Formula  Symmetry  Theory  Remark  Result
KSrRhH6  F-43m  HSE06 hybrid DFT  -  unit cell volume (36 atoms) 464.3 Å³
intermetallic Zr3W  Immm, #71  EAM (force field)  -  unit cell volume 166.0 Å³; number of formula units Z 2; volume per atom 20.75 Å³
Cs2KRbS6 (cesium potassium rubidium sulfide)  Cm, #8  MS0  -  conventional cell volume (20 atoms) 654.1 Å³
Mn2RhGe3 (manganese rhodium germanide)  Cmmm, #65  r2SCAN meta-GGA  -  unit cell volume (12 atoms) 192.4 Å³
intermetallic Ta6IrRh  Pm-3, #200  PET-OMat-S (machine-learned potential)  -  volume of the conventional unit cell (Z = 1) 138.0 Å³; volume per atom 17.25 Å³
BaSrCu  I4mm  r2SCAN+rVV10  -  unit cell volume (Z = 2) 220.0 Å³; volume per atom 36.66 Å³
ferroelectric NaNO2  -  r2SCAN meta-GGA  -  unit cell volume 103.0 Å³; number of formula units Z 2; volume per atom 12.87 Å³
InBa2AsO6  P4/mmm, #123  PET-OMat-S (machine-learned potential)  -  cell volume V 143.0 Å³; number of atoms in the cell 10
AgBaNaSiO4  P212121, #19  r2SCAN meta-GGA  -  unit cell volume 506.6 Å³; number of atoms in the cell 32
ScSb2 (scandium antimonide)  I4/mcm, #140  MS-B86bl  -  cell volume 297.7 Å³; number of atoms in the cell 12; volume per atom 24.81 Å³
Ba4Ag3Ge20  Pm-3n  r2SCAN meta-GGA  -  unit cell volume 1288 Å³; number of formula units Z 2; volume per atom 23.85 Å³
LaSc2BiO6 (lanthanum scandium bismuth oxide)  Pmm2, #25  GGA-PBEsol  -  unit cell volume 146.6 Å³; number of formula units Z 1
Ti4LaCa2NaO12  P-42m, #111  SevenNet-0 (machine-learned potential)  -  volume of the conventional unit cell (20 atoms) 233.2 Å³; volume per atom 11.66 Å³
Be2CsH3Cl2  P321, #150  r2SCAN+rVV10  -  unit cell volume 156.6 Å³; number of atoms in the cell 8
rhombohedral TiBaO3  -  rigid-ion Morse (force field)  doubtful: this method may have relaxed the cell to another structure than the given one  conventional cell volume (hexagonal axes) 192.4 Å³; number of formula units Z 3
HfSnPtS6  P-31c  r2SCAN+rVV10  -  cell volume V 397.2 Å³; number of formula units Z 2
LaAl2Ge2 (lanthanum aluminum germanide)  P-3m1, #164  r2SCAN meta-GGA  -  volume of the unit cell 112.4 Å³; number of formula units Z 1
NaBiV2O6 (sodium bismuth vanadium oxide)  P4mm, #99  r2SCAN+rVV10  -  unit cell volume 124.7 Å³; number of atoms in the cell 10
AgAlTe2 (silver aluminum telluride)  Pmn21, #31  GGA-PBEsol  doubtful: it relaxed to a cell whose proportions differ from the given one's by over 8%  cell volume V (Z = 2) 241.4 Å³; volume per atom 30.17 Å³
Sc2PBr2Cl  Pmmm, #47  PET-MAD-S 1.6 (machine-learned potential)  -  unit cell volume (6 atoms) 148.8 Å³
CoRuBr6  C2  r2SCAN+U  -  unit cell volume 461.3 Å³; number of atoms in the cell 16
Ca2BiF (calcium bismuth fluoride)  P4/nmm, #129  r2SCAN meta-GGA  -  unit cell volume 208.1 Å³; number of atoms in the cell 8
Li2TlLuO4 (lithium thallium lutetium oxide)  P21/m, #11  r2SCAN meta-GGA  -  cell volume (Z = 2) 191.7 Å³
YAuGe (yttrium gold germanide)  P63mc, #186  GGA-PBE  -  unit cell volume (6 atoms) 127.3 Å³
SrCaS4 (strontium calcium sulfide)  P2/c, #13  HSE06 hybrid DFT  -  volume of the conventional unit cell 298.5 Å³; number of formula units Z 2
Ba4NaB3N6  Im-3m, #229  r2SCAN meta-GGA  -  unit-cell volume (28 atoms) 495.6 Å³
perovskite NbSrNO2  -  vdW-DF  -  unit cell volume 273.6 Å³; number of formula units Z 4; volume per atom 13.68 Å³
intermetallic ZrNbFe4  F-43m, #216  PET-OMat-S (machine-learned potential)  -  unit cell volume (24 atoms) 333.1 Å³
Mg3CdS2Te2  R3m, #160  r2SCAN meta-GGA  -  unit cell volume (hexagonal axes, 24 atoms) 676.8 Å³
intermetallic Ti6FeCo  C2/m, #12  MACE-MPA-0 (machine-learned potential)  -  cell volume V 236.4 Å³; number of atoms in the cell 16; volume per atom 14.78 Å³
GaScN2  P3m1  GGA-PBEsol  -  volume of the unit cell 123.4 Å³; number of formula units Z 3
Zn2Si2AsP3  C2, #5  r2SCAN+rVV10  -  volume of the unit cell 309.3 Å³; number of atoms in the cell 16; volume per atom 19.33 Å³